| crystal | space group | case | method | remark | E_form (EF at midgap) [eV] |
|---|---|---|---|---|---|
| triclinic AgBi3O10P2 | P1 | Pm incorporated on the Bi sublattice, 1a position, fractional coordinates 0.43, 0.19, 0.73, equilibrated with the crystal's decomposition phases | r²SCAN with HSE06 band edges | further charges may be stable | 0.30 |
| monoclinic C11H13ClN2O2 | P2_1 | vacant H site, 2a position, fractional coordinates 0.18, 0.02, 0.57, equilibrated with the crystal's decomposition phases | r²SCAN+rVV10 with HSE06 band edges | - | 1.33 |